DFT results

monoclinic ordered Ga0.4Al0.6P0.2Sb0.3As0.5 (C2, monoclinic) | r²SCAN | unit cell volume: 964.0 Å³ | number of atoms in the cell: 40
trigonal Cu2AgSe2 (P-3m1, trigonal) | r2SCAN+rVV10 | unit cell volume (Z = 1): 97.65 Å³
orthorhombic GaZn2Rh6Hf3 (Immm, orthorhombic) | optB88-vdW | unit cell volume: 372.9 Å³ | number of formula units Z: 2 | volume per atom: 15.54 Å³
MoAs (I41md) | GGA-PBEsol | unit cell volume: 127.3 Å³ | number of formula units Z: 4
orthorhombic NiGeWO6 (Pbcn, orthorhombic) | r2SCAN+U | unit cell volume: 366.8 Å³ | number of atoms in the cell: 36
rhombohedral BiCd2SbO6 (R-3, rhombohedral) | GGA-PBEsol | unit cell volume (hexagonal axes): 412.7 Å³ | number of atoms in the cell: 30
SnBiSe3 (P21/m) | GGA-PBEsol | unit cell volume (10 atoms): 282.0 Å³
orthorhombic PbEuBaP2 (Cmc21, orthorhombic) | PBE+U | unit cell volume: 616.8 Å³ | number of formula units Z: 4 | volume per atom: 30.84 Å³